Computed values

1. MnFeZn2 in Fm-3m: DFT (PBEsol) conventional cell volume (16 atoms) 194.9 Å³
2. MgCo2SnO6 in Amm2: PBE+U conventional cell volume (Z = 2) 231.2 Å³
3. orthorhombic calcium chloride in Pnnm: PET-OMAD-S (machine-learned potential) conventional cell volume (6 atoms) 166.0 Å³, volume per atom 27.67 Å³
4. Na4Te3 in R-3m: r2SCAN+rVV10 conventional cell volume (hexagonal axes) 673.0 Å³, number of formula units Z 3, volume per atom 32.05 Å³
5. Na2GeBr4 in Cmmm: DFT (PBEsol) conventional cell volume (Z = 2) 408.2 Å³
6. nickel(II) sulfide in Pm-3m: r2SCAN meta-GGA conventional cell volume 873.0 Å³, number of atoms in the cell 60
7. Ni5Cu in P4/mmm: DFT (PBEsol) conventional cell volume 63.12 Å³, number of formula units Z 1, volume per atom 10.52 Å³
8. C10H11ClO3 in Cc: r2SCAN+rVV10 conventional cell volume (100 atoms) 905.0 Å³
9. YTaCu2Si4 in P4mm: DFT (PBEsol) conventional cell volume 123.6 Å³, number of atoms in the cell 8, volume per atom 15.45 Å³
10. Sc3Sn in Pm-3m: TM conventional cell volume (4 atoms) 89.78 Å³
11. CaLuPd2 in Fm-3m: DFT (PBE) conventional cell volume 336.6 Å³, number of formula units Z 4
12. Hf3TiCN3 in P4/mmm: BEEF-vdW conventional cell volume (Z = 1) 91.64 Å³
13. Ba3Cu4Sb4 in C2/m: r2SCAN meta-GGA conventional cell volume (22 atoms) 589.8 Å³, volume per atom 26.81 Å³
14. In6PSb5 in Pmm2: r2SCAN meta-GGA conventional cell volume 402.1 Å³, number of formula units Z 1, volume per atom 33.51 Å³
15. Pd2Cu in P6_3/mmc: r2SCAN meta-GGA conventional cell volume (6 atoms) 83.64 Å³
16. SnSi4C5 in R3m: PET-OMat-S (machine-learned potential) conventional cell volume (hexagonal axes, 30 atoms) 348.2 Å³
17. niobium disulfide in P-3m1: PBE+D3(BJ) conventional cell volume (3 atoms) 54.74 Å³, volume per atom 18.25 Å³
18. Be2SnPbPAs3 in P1: N12 conventional cell volume (Z = 1) 171.8 Å³
19. CaUSb2 in R-3m: r2SCAN meta-GGA conventional cell volume (hexagonal axes, Z = 3) 384.4 Å³
20. Li2GaPTe in P4/mmm: PET-OMAD-S (machine-learned potential) conventional cell volume 98.22 Å³, number of atoms in the cell 5
21. H2InFeS4 in Pm: DFT (PBEsol) conventional cell volume 131.1 Å³, number of formula units Z 1
22. SbGaNAs in Pmm2: MACE-MPA-0 (machine-learned potential) (remark: doubtful: it relaxed to a cell whose proportions differ from the given one's by over 8%) conventional cell volume 253.4 Å³, number of formula units Z 3, volume per atom 21.11 Å³
23. SrAl2P2 in P6_3/mmc: r2SCAN+rVV10 conventional cell volume (10 atoms) 225.9 Å³
24. full-Heusler TiFe2Ge in Fm-3m: DFT (PBEsol) conventional cell volume 186.4 Å³, number of atoms in the cell 16
25. KNbO3 in Pm-3m: AM05 conventional cell volume 65.12 Å³, number of formula units Z 1
26. rock-salt CsBr in Fm-3m: DFT-LDA conventional cell volume 352.5 Å³, number of formula units Z 4
27. GdNi4Ga2Al in R-3m: HSE06 hybrid DFT conventional cell volume (hexagonal axes) 347.8 Å³, number of formula units Z 3
28. BaCaFeRuO6 in R3: r2SCAN meta-GGA conventional cell volume (hexagonal axes, Z = 3) 366.3 Å³
29. MgZnO2 in Ama2: rigid-ion Morse (force field) conventional cell volume 396.0 Å³, number of formula units Z 8
30. Zn4S3Te in Cm: PET-MAD-S 1.6 (machine-learned potential) conventional cell volume 347.7 Å³, number of formula units Z 2
31. Hg7Sb2 in R-3: r2SCAN+rVV10 conventional cell volume (hexagonal axes) 713.6 Å³, number of atoms in the cell 27
32. Ga5AlP4Sb2 in P3m1: PET-OMAD-S (machine-learned potential) conventional cell volume 272.5 Å³, number of formula units Z 1